HSE06 predicts that SrPb(OH)4 (P2) has a computed direct gap Eg^dir of 4.22 eV.